Q: What does r²SCAN give for monoclinic Y2HfO5 [#15]?
A: The magnetic moment per formula unit is 0.00 μB.

Q: What does HSE06+D3 give for rhombohedral InAlS2 [#160]?
A: The magnetic moment per formula unit is 0.00 μB.

Q: What does r2SCAN+rVV10 give for orthorhombic NaBaSn [#62] (remark: the magnetic order is undecided)?
A: The magnetic moment per formula unit is 0.00 μB.

Q: What does r2SCAN+rVV10 give for orthorhombic YSbO3 [#62]?
A: The magnetic moment per formula unit is 0.00 μB.

Q: What does r2SCAN+U give for trigonal TlVMoCl6 [#156]?
A: The magnetic moment per formula unit is 0.00 μB.

Task: estimate the PBEsol result for tetragonal V2Mn3Al [#123].
Answer: magnetic moment per formula unit 1.66 μB

Task: estimate the r2SCAN+rVV10 result for tetragonal AgCuIn2Se4 [#82].
Answer: magnetic moment per formula unit 0.00 μB

Q: What does PBE give for monoclinic Zr2Bi [#12]?
A: The magnetic moment per formula unit is 0.00 μB.

Task: estimate the HSE06 result for BiCu3O2(SeO3)2Cl francisite.
Answer: magnetic moment per formula unit 3.0 μB

Task: estimate the r²SCAN result for CrB-type CaSi [Cmcm].
Answer: magnetic moment per formula unit 0.00 μB

Q: What does r2SCAN+rVV10 give for NaLaAuBi [F-43m]?
A: The magnetic moment per formula unit is 0.00 μB.

Q: What does r²SCAN give for Y5Bi3O12 [I213]?
A: The magnetic moment per formula unit is 0.00 μB.

Q: What does r²SCAN give for tetragonal Hf2Pd5Au [#123]?
A: The magnetic moment per formula unit is 0.00 μB.

Task: estimate the r2SCAN+rVV10 result for Y4O5 [C2/m] (remark: the magnetic order is undecided).
Answer: magnetic moment per formula unit 0.33 μB

Q: What does PBEsol give for tetragonal MnPtNi6 [#123] (remark: doubtful; another spin order may be lower)?
A: The magnetic moment per formula unit is 7.16 μB.

Q: What does PW91 give for trigonal Fe2Ni [#164]?
A: The magnetic moment per formula unit is 5.44 μB.

Q: What does r²SCAN give for monoclinic K2GaCoO4 [#6]?
A: The magnetic moment per formula unit is 0.00 μB.

Q: What does PBEsol give for orthorhombic CoCrAs2 [#31]?
A: The magnetic moment per formula unit is 2.10 μB.

Q: What does r²SCAN give for CaZnUO5 [C2/c]?
A: The magnetic moment per formula unit is 0.00 μB.

Q: What does PBE give for VTaO4 [P-4m2] (remark: another spin order may be lower)?
A: The magnetic moment per formula unit is 2.00 μB.

Task: estimate the r²SCAN result for trigonal SnO2 [#154].
Answer: magnetic moment per formula unit 0.00 μB

Task: estimate the r²SCAN result for tetragonal LaY2N3 [#129].
Answer: magnetic moment per formula unit 0.00 μB

Task: estimate the r2SCANh result for rhombohedral CaAl2As2 [#166].
Answer: magnetic moment per formula unit 0.00 μB

Task: estimate the r²SCAN result for LaPtSn2 [Immm].
Answer: magnetic moment per formula unit 0.00 μB

Q: What does r2SCAN+rVV10 give for orthorhombic BaHfAlP3 [#63]?
A: The magnetic moment per formula unit is 0.00 μB.

Q: What does r²SCAN give for Co2CuGe2 [Pmma]?
A: The magnetic moment per formula unit is 0.89 μB.

Q: What does AM05 give for orthorhombic WMoIr2Co4 [#38] (remark: another spin order may be lower)?
A: The magnetic moment per formula unit is 1.60 μB.

Q: What does r²SCAN give for Zr7Fe22 [Fm-3m]?
A: The magnetic moment per formula unit is 46.08 μB.

Task: estimate the LDA+U result for tetragonal SrCuCl4 [#140] (remark: not the ground state).
Answer: magnetic moment per formula unit 1.00 μB

Q: What does r²SCAN give for CsAuAs [Cmce]?
A: The magnetic moment per formula unit is 0.00 μB.

Task: estimate the r²SCAN result for FeAlGe [I4mm].
Answer: magnetic moment per formula unit 0.00 μB

Q: What does r²SCAN give for Ag2FeSiS4 [Fmm2]?
A: The magnetic moment per formula unit is 0.00 μB.